Task: estimate the DFT-PBE result for beta-nickel monoaluminide.
Answer: cell volume V (Z = 1) 24.23 Å³

Task: estimate the PBEsol+U result for Eu2Cu2SiGe in P-6m2.
Answer: cell volume V 128.4 Å³ and number of formula units Z 1

Task: estimate the CHGNet 0.3.0 (machine-learned potential) result for Ta5W3 in R32.
Answer: cell volume V (hexagonal axes, 24 atoms) 425.0 Å³

Task: estimate the r²SCAN+rVV10 result for Cs2Pt3Ge4 in Ibam.
Answer: cell volume V 956.9 Å³ and number of atoms in the cell 36

Task: estimate the MACE-MPA-0 (machine-learned potential) result for Ti2VMn2Zn3 in Amm2.
Answer: cell volume V (Z = 2) 229.2 Å³ and volume per atom 14.32 Å³

Q: What does DFT (r2SCAN) give for Nb4B in Cmcm?
A: The cell volume V is 315.6 Å³ and the number of atoms in the cell is 20.

Q: What does DFT-PBEsol give for Ti2HfIr2CoAl2 in P-4m2?
A: The cell volume V (8 atoms) is 116.9 Å³.

Task: estimate the DFT-PBEsol result for SrSnHf2O6 in R3.
Answer: cell volume V (hexagonal axes, Z = 3) 456.9 Å³